According to r2SCAN+rVV10, CdBi2 (Pnnm) has a N_4d(E<sub>F</sub>) of Cd in states/(eV·Cd atom) of 0.018, a N_6s(E<sub>F</sub>) of Bi in states/(eV·Bi atom) of 0.033 and a N_6p(E<sub>F</sub>) of Bi in states/(eV·Bi atom) of 0.57.
At the DFT-r2SCAN level, orthorhombic Pd<sub>7</sub>S<sub>4</sub> (P2<sub>1</sub>2<sub>1</sub>2, no. 18) shows a N_4d(E<sub>F</sub>) of Pd in states/(eV·Pd atom) of 0.38 and a N_3p(E<sub>F</sub>) of S in states/(eV·S atom) of 0.32.
According to DFT-r2SCAN, rhombohedral MgNi<sub>3</sub> (R-3m, no. 166) has a N_3d(E<sub>F</sub>) of Ni in states/(eV·Ni atom) of 0.84.
At the DFT-r2SCAN level, Tm4B3C4 (P-1) shows a N_5d(E<sub>F</sub>) of Tm in states/(eV·Tm atom) of 0.20, a N_2p(E<sub>F</sub>) of B in states/(eV·B atom) of 0.11 and a N_2p(E<sub>F</sub>) of C in states/(eV·C atom) of 0.13.